First-principles data

Task: estimate the r²SCAN+rVV10 result for KAgYCl6 in C2.
Answer: nearest neighbours (Ag–Cl) 2.47 Å, nearest neighbours (Y–Cl) 2.56 Å and nearest neighbours (K–Cl) 3.07 Å

Q: What does G0W0 with spin-orbit coupling give for NaInP2 in P-421m?
A: The calculated band gap is 1.84 eV.

Q: What does r2SCAN meta-GGA give for Sc11Ta3O24 in P1?
A: The shear modulus is 84 GPa and the Young's modulus is 219 GPa.

Task: estimate the r2SCAN meta-GGA result for BaCu4As2 in Cmmm (on the lattice of BaCu4P2).
Answer: lowest optical phonon at the zone centre (negative if imaginary) 54.63 cm⁻¹

Q: What does r2SCAN meta-GGA give for Sc4Ga3Sn in Imm2?
A: The elastic constant (C44) is 34.1 GPa, the elastic constant (C55) is 46.2 GPa and the elastic constant (C66) is 81.4 GPa.

Q: What does r2SCAN meta-GGA give for Cd3GaSbSe2S in Pmm2?
A: The energy of formation is -0.60 eV/atom.

Task: estimate the r2SCAN meta-GGA result for InTaO4 in I41md.
Answer: highest polar longitudinal frequency 827 cm-1

Task: estimate the r²SCAN+U result for CuNiO2 in P63/mmc.
Answer: magnetisation 0.28 T and spin polarisation at Fermi level 100 %

Task: estimate the DFT (PBEsol) result for a slab cut parallel to the (0001) plane of MgFe6Ge4 (about 13 Å thick (on the ordered crystal's own axes), with Sn for the outermost Ge).
Answer: mean distance to the nearest neighbour 2.476 Å, height between the outermost atoms 12.48 Å and distance from a replaced site to the nearest atom of the rest of the film 2.717 Å

Q: What does r²SCAN+U give for a V(O)⁰ center in inverse spinel NiAl2O4 in Imma (O-rich)?
A: The defect formation energy is 6.46 eV.

Task: estimate the r²SCAN+rVV10 result for antifluorite K2ReCl6 in Fm-3m.
Answer: mean Bader charge (K) 0.89 e, mean Bader charge (Re) 1.81 e and mean Bader charge (Cl) -0.60 e

Task: estimate the PBEsol+DMFT at 600 K, paramagnetic result for ScVN2 in Fd-3m.
Answer: mass enhancement by DMFT 1.82, electronic heat capacity coefficient γ by DMFT, per formula unit 10.2 mJ/(mol K²), largest instantaneous local moment along one axis by DMFT 1.84 μB, paramagnet's largest lasting local moment along one axis by DMFT 0.68 μB and paramagnet's gap by DMFT 0.0 eV

Q: What does r2SCAN meta-GGA give for TaRhAu in Imm2?
A: The wavelength (dip in reflectance) is 720 nm and the reflectance (dip in reflectance) is 43 %.

Task: estimate the r2SCAN meta-GGA result for the Hf2GaSb3 (100) surface in P-4m2 (terminated by half a plane of HfSb2 over HfGaSb).
Answer: surface energy 1.20 J/m2

Task: estimate the r2SCAN meta-GGA result for NiPd3Cu4 in Immm.
Answer: magnetisation 0.095 T and spin polarisation at Fermi level -50 %

Task: estimate the r2SCAN meta-GGA result for Mn2Pd4SiGe in Amm2 (spins alternating (010) planes) (remark: doubtful: it includes the strain energy of another functional's geometry).
Answer: energy relative to the ferromagnetic start 14.93 meV per Mn atom